## MgNiH3 in Pm-3m
r2SCAN results
formation energy: -0.19 eV/atom

## Ti3In in P4/mmm
PBEsol results
formation energy: -0.12 eV/atom

## K4Pb9 in P21/m
r2SCAN results
formation energy: -0.27 eV/atom

## ordered PbSe0.5S1.5 in Pmc21
PBEsol results
formation energy: -0.33 eV/atom

## Au7Zn2 in P-3m1
r2SCAN results
formation energy: -0.09 eV/atom

## RbNaCuP in P21/m
WC results
remark: doubtful: it includes the strain energy of another functional's geometry
formation energy: -0.31 eV/atom

## Ba2MoO4 in I4/mmm
r2SCAN results
formation energy: -2.71 eV/atom

## Zr2TaRh9 in P-3m1
r2SCAN results
formation energy: -0.72 eV/atom

## Li3NbO3 in R-3
r2SCAN results
formation energy: -2.17 eV/atom

## Ti5Si3C in P63/mcm
r2SCAN results
formation energy: -0.87 eV/atom

## Ir5ZnAl4 in P4/mmm
r2SCAN results
formation energy: -0.92 eV/atom

## K2MgGe in Cmcm
r2SCAN results
formation energy: -0.17 eV/atom

## MoBr3 in Pmmn
PBE+D3 results
formation energy: -0.52 eV/atom
experiment: MoBr3 (phase not stated): formation enthalpy -284 kJ/mol (298 K)

## TiV3O9 in C2/c
r2SCAN results
formation energy: -2.69 eV/atom

## SrO2 in P1
r2SCAN results
formation energy: -1.87 eV/atom
experiment: SrO2 (I4/mmm): formation enthalpy -2.181 eV/atom (298 K)

## CePdAl in P-62m
r2SCAN results
formation energy: -0.81 eV/atom

## InIrF6 in R-3
PET-MAD-S 1.6 (machine-learned potential) results
formation energy: -2.14 eV/atom

## TaW3Se7Te in P3m1
rVV10 results
formation energy: -0.43 eV/atom

## Mg8Au3Bi2 in Cmmm
WC results
remark: doubtful: it includes the strain energy of another functional's geometry
formation energy: -0.37 eV/atom

## PaRuZn2 in P21/m
r2SCAN results
formation energy: -0.43 eV/atom

## Sn3Ge2Pb in I-4m2
mBEEF results
formation energy: 0.09 eV/atom

## Ca2SnO4 in Pbam
MS1 results
remark: doubtful: it includes the strain energy of another functional's geometry
formation energy: -2.60 eV/atom

## YAu4Zn3 in R-3m
PBEsol results
formation energy: -0.43 eV/atom

## W2TiMoTe8 in Pmm2
r²SCAN+rVV10 results
formation energy: -0.27 eV/atom

## Ba16Rh3Au5 in Cm
r2SCAN results
formation energy: -0.45 eV/atom

## Pa3Al in I4/mmm
r2SCAN results
formation energy: -0.13 eV/atom

## Y5Al4 in P21/c
r2SCAN results
formation energy: -0.39 eV/atom

## KNaAl2O(AsO4)2 in Pnma
r2SCAN results
formation energy: -2.25 eV/atom

## VPO5 in Pmmn
r2SCAN results
formation energy: -2.25 eV/atom
experiment: VPO5 (phase not stated): formation enthalpy -1658.5 kJ/mol (298 K)

## ordered Cr4In0.5Ga0.5 in P4/n, superlattice period 2 + 2
HSE06 results
remark: doubtful: it includes the strain energy of another functional's geometry
formation energy: 1.00 eV/atom

## Mg2AgGa2 in P4/mbm
r2SCAN results
formation energy: -0.13 eV/atom

## LiZr2N3 in P-3m1
r2SCAN results
formation energy: -1.65 eV/atom